[r²SCAN] zinc-blende CdTe (F-43m), Ga on Cd's site next to Ga on Cd's site: metastable (2+/1+) defect level above the top of the valence band = 1.01 eV, metastable (1+/0) defect level above the top of the valence band = 1.11 eV
[HSE] ordered Hf0.5Zr0.5O2 (Pc), Hf-site Sr neighboring Hf-site Mg, ordered alloy: metastable (0/1-) defect level above the top of the valence band = 1.28 eV, metastable (0/1-) defect level below the bottom of the conduction band = 4.30 eV, metastable (3-/4-) defect level above the top of the valence band = 1.76 eV, metastable (3-/4-) defect level below the bottom of the conduction band = 3.82 eV
[r²SCAN] beta-Ga2O3, Ga-site Hf neighboring O-site C (remark: the host may rearrange around C_O–Hf_Ga(+3)): metastable (4+/3+) defect level above the top of the valence band = 0.88 eV
[HSE] hexagonal La2O3 (P-3m1), Ge on La's site next to Hf on La's site (remark: the host may rearrange around Ge_La–Hf_La(-2)): metastable (1-/2-) defect level above the top of the valence band = 4.23 eV, metastable (1-/2-) defect level below the bottom of the conduction band = 1.08 eV
[r²SCAN] monoclinic ZrO2 (P21/c), Zr vacancy defect neighboring Zr-site Hf (remark: Hf_Zr–v_Zr can rearrange into a lower defect): metastable (2-/3-) defect level above the top of the valence band = 1.29 eV, metastable (3-/4-) defect level above the top of the valence band = 1.05 eV
[HSE] monoclinic HfO2 (P21/c), Hf-site Sn neighboring O-site S (remark: the host may rearrange around S_O–Sn_Hf(+6); S_O–Sn_Hf(+6) may not be converged; a level of S_O–Sn_Hf may be missing): metastable (6+/5+) defect level above the top of the valence band = 1.66 eV, metastable (6+/5+) defect level below the bottom of the conduction band = 4.02 eV
[HSE] cubic Y2O3 (Ia-3), O self-interstitial neighboring Y-site Ge (remark: Ge_Y–O_i(-1) is lower with its parts further apart): metastable (0/1-) defect level above the top of the valence band = 1.67 eV, metastable (0/1-) defect level below the bottom of the conduction band = 3.99 eV, metastable (1-/2-) defect level above the top of the valence band = 4.28 eV, metastable (1-/2-) defect level below the bottom of the conduction band = 1.38 eV
[HSE] wurtzite GaN (P63mc), Ga-site Ca neighboring Ga-site Ca: metastable (0/1-) defect level above the top of the valence band = 0.47 eV, metastable (0/1-) defect level below the bottom of the conduction band = 2.72 eV
[HSE] rutile SnO2, Sn-site Zn neighboring O-site N (remark: N_O–Zn_Sn(+5) may not be converged): metastable (5+/4+) defect level above the top of the valence band = 1.36 eV, metastable (5+/4+) defect level below the bottom of the conduction band = 1.48 eV
[HSE] cuprite Cu2O, Cu-site Na neighboring Cu-site Mg (remark: the host may rearrange around Mg_Cu–Na_Cu(0)): metastable (1+/0) defect level above the top of the valence band = 1.90 eV, metastable (1+/0) defect level below the bottom of the conduction band = 0.13 eV
[r²SCAN] HfSiO4 (I41/amd), F on O's site next to N on O's site: metastable (4+/3+) defect level above the top of the valence band = -0.71 eV, metastable (0/1-) defect level above the top of the valence band = 5.83 eV
[r²SCAN] β-Si3N4, N-site O neighboring Si-site Hf (remark: the host may rearrange around Hf_Si–O_N(-1)): metastable (0/1-) defect level above the top of the valence band = 2.95 eV, metastable (1-/2-) defect level above the top of the valence band = 4.50 eV
[r²SCAN] zinc-blende GaP (F-43m), Ga-site Si neighboring P-site O (remark: O_P–Si_Ga(-2) has rearranged away from the named sites): metastable (1-/2-) defect level above the top of the valence band = 1.35 eV
[r²SCAN] wurtzite BeO (P63mc), F on O's site next to a vacancy of O: metastable (3+/2+) defect level above the top of the valence band = 2.72 eV, metastable (2+/1+) defect level above the top of the valence band = 2.52 eV
[r²SCAN] bixbyite In2O3 (Ia-3), In-site Si neighboring O-site C (remark: the host may rearrange around C_O–Si_In(+7); C_O–Si_In(+7) may not be converged): metastable (7+/6+) defect level above the top of the valence band = 0.29 eV
[HSE] rutile (TiO2), Ti-site Mg neighboring Ti-site Ga (remark: sensitive to the host's soft mode): metastable (1-/2-) defect level above the top of the valence band = 0.33 eV, metastable (1-/2-) defect level below the bottom of the conduction band = 3.05 eV, metastable (2-/3-) defect level above the top of the valence band = 0.37 eV, metastable (2-/3-) defect level below the bottom of the conduction band = 3.01 eV
[r²SCAN] α-Al2O3 (R-3c), interstitial Cu neighboring Al-site Ga (remark: the host may rearrange around Ga_Al–Cu_i(-1)): metastable (0/1-) defect level above the top of the valence band = 5.55 eV
[r²SCAN] Si-I, interstitial H neighboring Ge at a substitutional site: metastable (1+/0) defect level above the top of the valence band = 0.64 eV, metastable (0/1-) defect level above the top of the valence band = 0.34 eV
[r²SCAN] CaF2 (Fm-3m), F-site O neighboring F-site O: metastable (0/1-) defect level above the top of the valence band = 4.07 eV, metastable (1-/2-) defect level above the top of the valence band = 4.22 eV
[HSE] zinc-blende ZnS, S vacancy defect neighboring Zn-site Ag: metastable (1+/0) defect level above the top of the valence band = 2.09 eV, metastable (1+/0) defect level below the bottom of the conduction band = 1.28 eV, metastable (0/1-) defect level above the top of the valence band = 1.01 eV, metastable (0/1-) defect level below the bottom of the conduction band = 2.36 eV